Simulation summary

Compound & Space group & Method & Result \\
\hline
orthorhombic barium cerate & Pnma & r2SCAN+U & conventional cell volume 343.0 Å³; number of formula units Z 4 \\
hexagonal Al2MgP2 & P6_3/mmc & r2SCAN meta-GGA & conventional cell volume 194.9 Å³; number of atoms in the cell 10 \\
monoclinic Zn8HgCdSe6Te4 & C2 & HSE06 hybrid DFT & conventional cell volume 1061 Å³; number of formula units Z 2 \\
Zn8Se7S & F-43m & r2SCAN+rVV10 & conventional cell volume 1410 Å³; number of atoms in the cell 64 \\
rhombohedral Pt6Te5S & R32 & r2SCAN meta-GGA & conventional cell volume (hexagonal axes, Z = 3) 757.9 Å³ \\
orthorhombic ZrY2S5 & Cmcm & r2SCAN+rVV10 & conventional cell volume 857.9 Å³; number of formula units Z 4 \\
tetragonal SnGeO2 & P4/nmm & r2SCAN+rVV10 & conventional cell volume 123.0 Å³; number of formula units Z 2 \\
Ti2Ni2Au & P4/mbm & DFT (PBEsol) & conventional cell volume (10 atoms) 136.9 Å³ \\